Computed values

We ran r²SCAN on the (101) surface of Au₄Ho in No. 87 (terminated by Au over Au and Ho) and found that its surface energy is 1.30 J/m2.

When Sn₂Co₂ZrLa in No. 164 (using the LaZrCo₂Ge₂ cell parameters) is calculated with MACE-MPA-0 (machine-learned potential), the lowest optical phonon at the zone centre (negative if imaginary) is 121.4 cm⁻¹.